DFT results

HfZrTiS6 in P3m1, -0.75% uniaxial deformation along [11-20] by PET-OMat-S+D3(BJ) (machine-learned potential) -> lowest ω_opt(Γ) (< 0 if imaginary) -42.13 cm⁻¹